{"compound": "DyRh3B2", "space_group": "P6/mmm", "method": "DFT-r2SCAN", "bulk modulus [GPa]": 228}
{"compound": "Al2GaMgSr", "space_group": "Imm2, no. 44", "method": "DFT (LDA)", "density of states within about 0.2 eV of the Fermi level [states/eV per atom]": 0.269}
{"compound": "Ir3K2Ge3", "space_group": "Cmcm, no. 63", "system": "(010)-oriented surface", "method": "DFT-r2SCAN", "work function [eV]": 2.01}
{"compound": "Pt9ZnGa2", "space_group": "P4/mmm", "method": "DFT-r2SCAN", "permittivity at 633 nm (ε1)": 13, "permittivity at 633 nm (ε2)": 35}
{"compound": "Pt6Pd2La2Sb", "space_group": "Amm2, no. 38", "method": "DFT-r2SCAN", "elastic constant (C44) [GPa]": 37.5, "elastic constant (C55) [GPa]": 57.1, "elastic constant (C66) [GPa]": 15.8}
{"compound": "AgO", "space_group": "P21/c", "method": "r²SCAN+SOC", "remark": "The undoped crystal's own electrons and holes change the coefficient by 10 μV/K or more up to 10¹⁹ per cm³ at 300 K, up to 10²⁰ at 600 K and up to 10²¹ at 900 K, and the second set's often at heavier doping and lower temperature too. Those values, of which some even have their sign reversed, hang on the gap, and on giving electrons and holes the same relaxation time. r2SCAN usually makes a gap too narrow. HSE06 gives these bands a gap of 0.84 eV", "undoped Seebeck coefficient (300 K) [μV/K]": -166, "undoped Seebeck coefficient (600 K) [μV/K]": -93, "undoped Seebeck coefficient (900 K) [μV/K]": -65}
{"compound": "CdHg2S3", "space_group": "Cc, no. 9", "system": "free carriers (electrons)", "method": "HSE06+SOC", "Seebeck coefficient at 300 K (doping 1e+18 per cm³) [μV/K]": -202, "Seebeck coefficient at 300 K (doping 1e+19 per cm³) [μV/K]": -67}
{"compound": "Zr2Ru3Al", "space_group": "P4/mmm", "method": "DFT-r2SCAN", "unscreened plasma energy of free electrons [eV]": 5.02, "least unscreened plasma energy over polarisations [eV]": 4.66, "lowest plasmon [eV]": 14.50, "sunlight absorbed by an opaque piece [%]": 48, "daylight through a 10 nm film [%]": 20, "width of hyperbolic range [eV]": 0.00}
{"compound": "C14H20N2O3", "space_group": "C2, no. 5", "method": "r²SCAN+rVV10 shifted to the HSE06 gap", "refractive index at 589 nm (nearly perpendicular to the bc plane)": 1.61, "refractive index at 589 nm (along b)": 1.78, "refractive index at 589 nm (at 5° from c)": 1.83}
{"compound": "La2YMg2", "space_group": "Cmmm", "method": "DFT-r2SCAN", "width of hyperbolic range [eV]": 0.00, "mean interband ε2 from 800 to 2500 nm": 46}
{"compound": "C8H10N2O6", "space_group": "P1, no. 1", "system": "P = 1.5 GPa", "method": "G0W0+BSE", "binding energy of the lowest direct exciton [eV]": 2.498, "energy of the lowest bright exciton [eV]": 5.336, "refractive index at 589 nm with excitons": 1.638}
{"compound": "Y2OsB6", "space_group": "Pbam", "method": "DFT-r2SCAN", "unscreened plasma energy of free electrons [eV]": 1.59, "least unscreened plasma energy over polarisations [eV]": 1.20, "lowest plasmon [eV]": 20.24, "sunlight absorbed by an opaque piece [%]": 56, "daylight through a 10 nm film [%]": 26, "width of hyperbolic range [eV]": 0.00}